Computed values

- ordered Mg0.75Cd0.25S0.25Se0.25Te0.5 (space group #8): DFT (r2SCAN) (remark: doubtful) harmonic mean of the directional hole effective masses 0.534 m₀
- KLiCdO2 (space group #12): r2SCAN+rVV10 (remark: doubtful) harmonic mean of the directional hole effective masses 2.302 m₀
- LaBiO2Te (space group #107): DFT (r2SCAN) harmonic mean of the directional hole effective masses 0.606 m₀
- Ba2CaMoO6 (space group #12): hybrid DFT (HSE06) (remark: doubtful: two programs disagree under PBEsol) harmonic mean of the directional hole effective masses 3.794 m₀
- Ca4GeS5 (space group #79): vdW-DF-cx harmonic mean of the directional hole effective masses 0.519 m₀
- wolframite InTaO4 (space group P2/c), -3% uniaxial strain along [100], other dimensions held: LAK (remark: doubtful) harmonic mean of the directional hole effective masses 2.147 m₀
- C14H8Se2 (space group #61), pressure: 4 GPa: r2SCAN+D3(BJ) harmonic mean of the directional hole effective masses 0.975 m₀
- CaGaAsO (space group #186), shear strain of +1.5% between the [0001] and [1-100] directions: DFT (PBEsol) harmonic mean of the directional hole effective masses 0.210 m₀, strain energy 0.401 meV atom⁻¹, shear stress σs 0.460 GPa
- K2NiF2Br2 (space group #12): PBEsol+U (remark: doubtful) harmonic mean of the directional hole effective masses 1.377 m₀
- Cs2P2S5O (space group #44): PBEsol+D3(BJ) harmonic mean of the directional hole effective masses 1.155 m₀, CsPS3–CsPO3 mixing energy (Immm endmembers as reference) 4.816 meV atom⁻¹
- CsNbS3 (space group #38): DFT (r2SCAN) (remark: doubtful: it relaxed to a cell whose proportions differ from the given one's by over 8%) harmonic mean of the directional hole effective masses 1.081 m₀
- ordered RbK0.25Na0.25Li0.5Te (space group #121): WC (remark: doubtful) harmonic mean of the directional hole effective masses 1.076 m₀
- HfSSe (space group #186): r2SCAN+rVV10 harmonic mean of the directional hole effective masses 0.336 m₀, GH 22.96 GPa, Hill-averaged Young's modulus 56.95 GPa, second-order elastic constant C11 138.2 GPa, second-order elastic constant C12 28.28 GPa
- Nb2Ir2GaBi (space group I-42d), on the lattice of Nb2Co2GaBi: DFT (LDA) harmonic mean of the directional hole effective masses 0.360 m₀
- CsSbS2 (space group #160): PBEsol+D3(BJ) harmonic mean of the directional hole effective masses 1.280 m₀
- ZnGa3AsTe4 (space group #1): mBJ harmonic mean of the directional hole effective masses 0.321 m₀